When Ba4Hf3S10 (space group I4/mmm) (+2.4% shear strain between [100] and [001]) is calculated with MACE-MPA-0+D3(BJ) (machine-learned potential), the E(ε) − E(0) is 1.009 meV atom⁻¹ and the τ is 0.538 GPa.

When orthorhombic intermetallic NbTaV (space group Imma) (+4.5% shear strain between [100] and [001]) is calculated with SevenNet-l3i5 (machine-learned potential), the E(ε) − E(0) is 2.623 meV atom⁻¹ and the τ is 1.101 GPa.